First-principles data

Bi3 La2 Y1 (Immm) by r2SCAN+rVV10 (remark: metallic, and in good metals electrons carry most of the heat) → bulk over shear modulus 1.72, longitudinal sound speed 3.51 km/s, transverse sound speed 2.01 km/s, mean sound speed 2.23 km/s, Debye temperature 204 K, minimum lattice thermal conductivity 0.39 W/(m K)
MnFeB3 (Cmcm) by r2SCAN+DMFT at 600 K with a fixed double counting, paramagnetic → paramagnet's gap by DMFT 0.0 eV, instantaneous local moment by DMFT 2.22 μB
Ni1 O4 Rb4 (C2/m), neutral v_Rb defect (6-fold site), cell size N_atoms = 36 by PBEsol → mean outward shift of the defect site's first shell of neighbours 0.208 Å, largest shift of a host atom 0.762 Å
YScO2Se (P21/m), O on Se's site, in the growth that favours it most by r2SCAN with HSE06 band edges → formation energy with Fermi level in mid gap 2.15 eV
(1110) ordered Cd0.2Zn0.8O surface (I-4m2), CdZn4O5-terminated, with CdZn4O5 beneath by r2SCAN → outer atoms move out from slab middle (Zn) -0.28 Å, outer atoms move out from slab middle (Cd) -0.03 Å
Ga1 In1 Sb1 Se1 (P-3m1) by r2SCAN+rVV10 → net magnetic moment 0.00 μB per atom
Br2 Se1 Sr2 (R-3m), nanosheet, number of layers: 1 by HSE06+BSE → binding energy of the lowest direct exciton 1.191 eV, energy of the lowest bright exciton 3.575 eV
Ni1 Te2 Ti6 (P-62m) by r2SCAN → states at the Fermi level 0.69 per eV per atom
B1 Co1 (Pnma) by RPA@r2SCAN (remark: doubtful: it includes the strain energy of another functional's geometry) → formation energy -0.24 eV per atom
C10H8BCl2N2 (P-1) by PET-MAD-S 1.6+D3(BJ) (machine-learned potential) → formation energy -0.24 eV per atom
Mn1 Ni1 O3 (Pnna) by r2SCAN+U → lead of the best altermagnetic order over the best other -7.2 meV per magnetic atom
Hf5NbRh4 (P4/mmm) by r2SCAN → elastic constant (C11) 214 GPa, elastic constant (C12) 199 GPa, elastic constant (C13) 123 GPa, elastic constant (C33) 258 GPa, elastic constant (C44) 58.3 GPa, elastic constant (C66) 63.9 GPa
C8H7BrClNO (P21/c) by HSE06 → theoretical least direct gap 4.49 eV, theoretical band gap with spin-orbit coupling 4.40 eV
Ba1 Ga1 O5 Ta1 (C2/c) by HSE06+BSE → binding energy of the lowest direct exciton 0.700 eV, refractive index at 589 nm with excitons 2.139
film of cadmium tin phosphide (100) on iron diphosphide (101) by r2SCAN+rVV10 → work of separation 1.76 J/m², shortest distance across 2.13 Å, interface dipole -0.05 eV
K1 O4 Sr1 V1 (Pnma) by r2SCAN → mean Bader basin volume (K) 18.3 Å³, mean Bader basin volume (Sr) 16.9 Å³, mean Bader basin volume (V) 7.3 Å³, mean Bader basin volume (O) 16.3 Å³
Li1 Mn4 O8 (P212121), calculated at 300 K by r2SCAN+U → lattice thermal conductivity (a) 14 W/(m K), lattice thermal conductivity (b) 14 W/(m K), lattice thermal conductivity (c) 14 W/(m K)
B4PAsSb2 (Pmm2) by PET-MAD-S 1.6 (machine-learned potential) → lowest optical phonon at the zone centre (negative if imaginary) 113.9 cm⁻¹
V2Zn2Ga (Cmcm) by r2SCAN → mean Bader charge (V) 0.48 e, mean Bader charge (Zn) -0.14 e, mean Bader charge (Ga) -0.69 e
film of silicon(100) on strontium metaantimonate (10-12) by r2SCAN+rVV10 → work of separation 2.20 J/m², shortest distance across 1.68 Å, interface dipole 0.869 eV
Au3 Nb1 (P4/mmm) by r2SCAN → volume 17.5 Å³ per atom
BaTe3O7 (P21/c) by r2SCAN → elastic constant (C11) 85.2 GPa, elastic constant (C12) 24.8 GPa, elastic constant (C13) 21.3 GPa, elastic constant (C22) 77.9 GPa, elastic constant (C23) 22.6 GPa, elastic constant (C33) 49.6 GPa
Ni3 O7 Zn1 (R-3), calculated at 600 K by r2SCAN+U → lattice thermal conductivity 13 W/(m K), isotopically pure lattice thermal conductivity 14 W/(m K), lattice thermal conductivity in 100 nm grains 8.2 W/(m K), lattice thermal diffusivity 3.6 mm²/s, isochoric heat capacity 3.71 MJ/(m³ K), heat capacity weighted anharmonic linewidth percent of frequency 1.2
Ti5Ru4In (P4/mmm) by r2SCAN → absorption of a small sphere in water (400 to 700 nm) 7.8 μm²/μm³, absorption of a small sphere in water (700 to 1350 nm) 3.3 μm²/μm³
Cs3 Sb1 Te4 (I-43m) by r2SCAN+rVV10 → field gradient Vzz (Cs) -9.81 ×10²¹ V/m², field gradient's asymmetry (Cs) 0.00, quadrupole coupling size (Cs) 0.813 MHz, highest NQR line (Cs) 0.174 MHz, field gradient Vzz (Sb) 0.00 ×10²¹ V/m², field gradient Vzz (Te) 78.1 ×10²¹ V/m²
Ce2 Mn1 S6 Tl2 (C2/m) by r2SCAN+rVV10 → effective density of valence states at 300 K 2.9e+20 per cm³, distance to the next valence band of its spin 0.00 eV, distance to the valence top of the other spin 0.37 eV
Ni2 Y5 (C2/c) by r2SCAN → volume 25.7 Å³ per atom
As4 Cd2 Ge1 Si1 (I-4), conduction-band electrons by r2SCAN + SOC (remark: The undoped crystal's own electrons and holes change the coefficient by 10 μV/K or more up to 10¹⁸ per cm³ at 900 K, and the second set's often at heavier doping and lower temperature too. Those values hang on the gap, and on giving electrons and holes the same relaxation time. r2SCAN usually makes a gap too narrow. HSE06 gives these bands a gap of 1.01 eV) → Seebeck coefficient at 900 K (doping 1e+18 per cm³) -310 μV/K, Seebeck coefficient at 900 K (doping 1e+19 per cm³) -181 μV/K, Seebeck coefficient at 900 K (doping 1e+20 per cm³) -133 μV/K
Co9 Hf1 La2 (R-3m) by r2SCAN → resistivity times mean free path along worst axis 17.7 ×10⁻¹⁶ Ω m², spin polarisation of current 49 %
Ti4RhAg, (110) film, about 8 Å thick, with Cu for the outermost Rh by PBEsol → net magnetic moment 0.28 μB per atom
Ga2 Ge1 Se4 (Cccm) by HSE06 → theoretical band gap 2.06 eV
Eu1 Ge1 O6 Te1 (P312) by r2SCAN → volume 13.4 Å³ per atom